compound  method  remark  AF thermal conductivity at room temperature [W/(m K)]  α(300 K) [mm²/s]
amorphous Hf44Ta29Al22Sc5 oxide  r2SCAN+rVV10  a learned potential made the glass; this method failed its lab check; its conductivities tend to be low  0.792  0.320
amorphous 88.9ZnO-8.3Al₂O₃-2.8In₂O₃ (mol%)  r2SCAN+rVV10  a learned potential made the glass; this method failed its lab check; its conductivities tend to be low  0.740  0.277
amorphous 52.1ZrO₂-43.8HfO₂-4.2La₂O₃ (mol%)  r2SCAN+rVV10  a learned potential made the glass; this method failed its lab check; its conductivities tend to be low  0.908  0.363
amorphous Sb₁₈Ge₅S₅₈Te₁₉  r2SCAN+rVV10  a learned potential made the glass; this method failed its lab check; its conductivities tend to be low  0.162  0.122
amorphous Al₀.₄₉Si₀.₃₄La₀.₁₇O₁.₄₇₇N₀.₁₂₈  r2SCAN+rVV10  a learned potential made the glass; this method failed its lab check; its conductivities tend to be low  0.924  0.435
amorphous 33.3In₂O₃-40SiO₂-26.7WO₃ (mol%)  r2SCAN+rVV10  a learned potential made the glass; this method failed its lab check; its conductivities tend to be low  0.573  0.266
amorphous 73.2SiO₂-23.7ZrO₂-3.1P₂O₅ (mol%)  r2SCAN+rVV10  a learned potential made the glass; the cells have voids; this method failed its lab check; its conductivities tend to be low  0.726  0.410
amorphous 50.3ZnO-25.1SnO₂-9.3In₂O₃-15.3WO₃ (mol%)  r2SCAN+rVV10  a learned potential made the glass; this method failed its lab check; its conductivities tend to be low  0.710  0.282
amorphous 63.6HfO₂-33.8ZrO₂-2.6La₂O₃ (mol%)  r2SCAN+rVV10  a learned potential made the glass; this method failed its lab check; its conductivities tend to be low  0.891  0.351
amorphous Sb₄₀Ge₂₅Te₃₅  r2SCAN+rVV10  a learned potential made the glass; this method failed its lab check; its conductivities tend to be low  0.154  0.122
amorphous Si₇₇N₁₈C₅ (2.630 g/cm3)  r2SCAN+rVV10  a learned potential made the glass; this method failed its lab check; its conductivities tend to be low  0.832  0.439
amorphous Hf81Si10Zr9 oxide  r2SCAN+rVV10  a learned potential made the glass; this method failed its lab check; its conductivities tend to be low  0.824  0.328